DFT results

Crystal & Symmetry & Theory & Remark & Net moment [μB/formula unit] \\
\hline
Ta$_3$O$_6$N & #8 & HSE06 & - & 0.00 \\
Cs$_3$BiSb$_6$ & #161 & r2SCAN+rVV10 & - & 0.00 \\
Al$_3$O$_4$(OH) & #9 & r²SCAN & - & 0.00 \\
CaNi$_4$S$_6$O$_2$ & #166 & HSE03 & another spin order may be lower & 2.00 \\
RbPt2Ge2 & I4/mmm & PBE & - & 0.00 \\
CdI2-type SnSe$_2$ & - & r2SCAN+rVV10 & - & 0.00 \\
ZrTc2Zn & Fm-3m & PBEsol & - & 0.00 \\
Pt$_2$Co$_3$Ni$_2$Al$_7$ & #10 & TPSS & another spin order may be lower & 2.82 \\
NbVF6 & I4/mmm & OFR2 & - & 0.00 \\
Ba$_3$Lu$_2$Cu$_2$O$_5$Te$_2$ & #139 & SCAN & - & 0.00 \\
LaMg$_8$Al$_4$ & #139 & r²SCAN & - & 0.00 \\
PmMg15Pb8 & F-43m & r²SCAN & 4f moments left out & 0.00 \\
Y$_6$Bi$_{17}$MoO$_{36}$ & #1 & r²SCAN & the magnetic order is undecided & 3.0 \\
KAl$_7$Si$_2$F$_{30}$ & #147 & r²SCAN & - & 0.00 \\
Ra$_2$LaMoO$_6$ & #12 & HSE06 & - & 0.00 \\
Nd2InTe & Cmcm & r²SCAN & 4f moments left out & 0.00 \\